Calculated properties

## NbRhSi (Pnma)
DFT (r2SCAN) results
remark: without LO-TO splitting
highest Γ-point phonon frequency: 413 cm^-1

## V8Ir (I4/mmm)
DFT (r2SCAN) results
total spin moment (SOC included): 0.75 μB per formula unit

## Cu2MgSiSe4 (Pmn21), Si vacancy
hybrid DFT (HSE06) results
remark: further charges may be stable
spectral width of the emission at T = 300 K (h⁺ capture, initial q = -2): 0.23 eV

## Y8AsP3S4 (R-3m)
DFT (r2SCAN) results
average Y Bader charge: 1.80 e
average As Bader charge: -1.93 e
average P Bader charge: -2.03 e
average S Bader charge: -1.60 e

## Eu2I3Br (P3m1)
r2SCAN+rVV10 results
me*: 0.72 mₑ

## Ag2InBS4 (I-4), Co on the In site (Co_In), in the growth that favours it most
r2SCAN with HSE06 band edges results
defect formation energy at mid-gap: 0.21 eV

## BaNi2Zn9 (I4_1/amd)
DFT (r2SCAN) results
unscreened plasma frequency: 3.13 eV
rms electron group velocity at EF: 3.13 ×10⁵ m/s
ρ·λ: 17.5 ×10⁻¹⁶ Ω m²
minimum plasma energy ħω_p: 2.99 eV
maximum plasma frequency: 3.38 eV
resistivity–mean free path product along the best axis: 15.3 ×10⁻¹⁶ Ω m²

## MgCdTe2 (Pmc2_1), holes
HSE06 with spin–orbit coupling results
thermoelectric power at 300 K and a carrier density of 1e+18 cm⁻³: 497 μV/K
thermoelectric power at 300 K and a carrier density of 1e+19 cm⁻³: 305 μV/K
thermoelectric power at 300 K and a carrier density of 1e+20 cm⁻³: 139 μV/K
thermoelectric power at 300 K and a carrier density of 1e+21 cm⁻³: 36 μV/K

## Ba2MgIr4Si4 (Cmcm)
DFT (r2SCAN) results
L* value: 71
a* (CIELAB colour): 1
b* coordinate in CIELAB colour space: 3
chroma C*: 3

## tetragonal W2B(001) deposited on mullite-type Bi2Al4O9(001)
r2SCAN+rVV10 with HSE06 band edges results
remark: this method failed a lab check: a barrier's change between two metals on one substrate
barrier height ΦBn: 1.56 eV
barrier height ΦBp: 2.30 eV

## Na2CaZn2S4 (C2/m)
DFT (r2SCAN) results
me*: 0.30 mₑ

## K2Ag2ZrS4 (C222)
hybrid DFT (HSE06) results
calculated E_gap: 2.85 eV